## NaIr2As2 in #139
r2SCAN+rVV10 results
conventional cell volume (Z = 2): 194.0 Å³

## KMgCdInSe2S2 in C2
DFT-HSE06 results
volume of the unit cell: 457.8 Å³
number of atoms in the cell: 16

## Li2SrSiS4 in I-42m
r2SCANh results
conventional cell volume: 327.4 Å³
number of formula units Z: 2
volume per atom: 20.46 Å³

## Ir2CoAl3 in #123
DFT-r2SCAN results
volume of the unit cell: 76.61 Å³
number of atoms in the cell: 6

## W2RhNi8 in #12
MACE-MPA-0 (machine-learned potential) results
volume of the unit cell (22 atoms): 265.3 Å³
volume per atom: 12.06 Å³

## CaCd2P2 in P-3m1
DFT-r2SCAN results
conventional cell volume (Z = 1): 112.6 Å³

## NaInTe2 in I4/mcm
DFT-r2SCAN results
unit cell volume (Z = 4): 506.1 Å³

## α-SnO in P4/nmm
DFT (LDA) results
unit-cell volume (4 atoms): 66.67 Å³

## orthorhombic LaRhO3
DFT-r2SCAN results
volume of the unit cell: 250.8 Å³
number of formula units Z: 4

## CdHg3STe3 in #25
DFT-PBE results
volume of the conventional unit cell: 272.6 Å³
number of formula units Z: 1

## Ta6W5Co in #71
DFT-r2SCAN results
volume of the conventional unit cell: 393.7 Å³
number of formula units Z: 2

## Rb2Cd3NiF10 in P-1
PBE+U results
conventional cell volume: 279.8 Å³
number of atoms in the cell: 16
volume per atom: 17.49 Å³

## Y2Au in #62
DFT-r2SCAN results
unit cell volume: 317.2 Å³
number of formula units Z: 4

## MgHg3SSe3 in P3m1
DFT-r2SCAN results
volume of the unit cell: 224.4 Å³
number of formula units Z: 1

## Ag5ZnSn in #123
DFT-r2SCAN results
volume of the unit cell: 130.3 Å³
number of atoms in the cell: 7

## ordered Zr0.5Ti0.5Fe in #123
DFT-r2SCAN results
unit cell volume: 56.82 Å³
number of atoms in the cell: 4
volume per atom: 14.21 Å³